DFT results

Q: What does DFT (r2SCAN) give for Ni3Ge2 in Cmcm, #63?
A: The interband ε2 (0.5 eV) is 24, the interband ε2 (0.75 eV) is 26, the interband ε2 (1 eV) is 24, the interband ε2 (1.25 eV) is 21, the interband ε2 (1.5 eV) is 22 and the interband ε2 (2 eV) is 19.

Q: What does DFT (r2SCAN) give for Ga3CrSc2 in P63/mmc, #194?
A: The field gradient Vzz (Sc) is 1.20 ×10²¹ V/m², the field gradient's asymmetry (Sc) is 0.00, the quadrupole coupling size (Sc) is 6.39 MHz, the highest NQR line (Sc) is 1.37 MHz, the field gradient Vzz (Cr) is 1.15 ×10²¹ V/m² and the field gradient's asymmetry (Cr) is 0.00.